DFT results

## rhombohedral TiBaO3 [R3m], dysprosium atom occupying a barium lattice site
hybrid DFT (HSE06) results
remark: further charges may be stable
0–0 transition energy for hole capture starting from charge state 0: 3.65 eV
reorganisation energy λ for hole capture by a centre of charge 0: 0.94 eV
average phonon energy for hole capture in charge state 0: 77 meV
classical hole capture barrier (q = 0): 1.94 eV
peak photon energy emitted if hole capture by the 0 charge state is radiative: 2.71 eV
emission bandwidth at 300 K for hole capture by a center of charge 0: 0.67 eV

## ordered Mg0.5Cd0.5O [R-3m], oxygen-site vacancy
r2SCAN with HSE06 band edges results
remark: further charges may be stable
0–0 transition energy for hole capture starting from charge state +1: 2.07 eV
reorganisation energy λ for hole capture by a centre of charge +1: 0.70 eV
average phonon energy for hole capture in charge state +1: 46 meV
lower limit on the Huang–Rhys factor for hole capture by a center of charge +1: 15.0
classical hole capture barrier (q = +1): 0.68 eV
peak photon energy emitted if hole capture by the +1 charge state is radiative: 1.38 eV

## monoclinic ScSr2SbO6, strontium-site vacancy
r2SCAN with HSE06 band edges results
zero-phonon line for electron capture in charge state -1: 4.48 eV
reorganisation energy λ for electron capture by a centre of charge -1: 1.15 eV
avg. phonon energy (e⁻ capture at q = -1): 56 meV
lower limit of the Huang-Rhys parameter for electron capture at q = -1: 20.6
classical activation energy for non-radiative electron capture by a centre of charge -1: 2.41 eV
vertical emission energy for radiative electron capture by the -1 state: 3.33 eV

## Nb2O14S3 [Pna21], lithium interstitial defect
r2SCAN with HSE06 band edges results
0–0 transition energy for hole capture starting from charge state 0: 3.87 eV
reorganisation energy λ for hole capture by a centre of charge 0: 0.47 eV
average phonon energy for hole capture in charge state 0: 108 meV
lower limit on the Huang–Rhys factor for hole capture by a center of charge 0: 4.3
classical hole capture barrier (q = 0): 6.24 eV
peak photon energy emitted if hole capture by the 0 charge state is radiative: 3.41 eV

## CaY2ZrO6 [R3], N on O's site, site 9b at 0.01 0.37 0.78
r2SCAN with HSE06 band edges results
zero-phonon line for electron capture in charge state 0: 3.89 eV

## CaGeO3 wollastonite, antimony atom occupying a germanium lattice site, atomic position 2i: 0.23, 0.11, 0.32
r2SCAN with HSE06 band edges results
0–0 transition energy for hole capture starting from charge state 0: 3.05 eV
reorganisation energy λ for hole capture by a centre of charge 0: 1.71 eV
average phonon energy for hole capture in charge state 0: 47 meV
lower limit on the Huang–Rhys factor for hole capture by a center of charge 0: 36.1
peak photon energy emitted if hole capture by the 0 charge state is radiative: 1.34 eV

## C8H12Br2O4 [P21/c], hydrogen-site vacancy, 4e Wyckoff site, (x, y, z) = (0.31, 0.06, 0.48)
r2SCAN+rVV10 with HSE06 band edges results
0–0 transition energy for hole capture starting from charge state -1: 3.04 eV
reorganisation energy λ for hole capture by a centre of charge -1: 0.80 eV
average phonon energy for hole capture in charge state -1: 45 meV
classical hole capture barrier (q = -1): 1.57 eV
peak photon energy emitted if hole capture by the -1 charge state is radiative: 2.24 eV
emission bandwidth at 300 K for hole capture by a center of charge -1: 0.53 eV

## sodium praseodymium oxide (NaPrO2) [I41/amd], europium atom occupying a praseodymium lattice site
r2SCAN with HSE06 band edges results
0–0 transition energy for hole capture starting from charge state -1: 3.58 eV
average phonon energy for hole capture in charge state -1: 53 meV
peak photon energy emitted if hole capture by the -1 charge state is radiative: 2.56 eV